crystal & space group & functional & magnetic moment [μB/formula unit] \\
\hline
K4Ac3PuS8 & R-3m & r²SCAN+rVV10 & 5.00 \\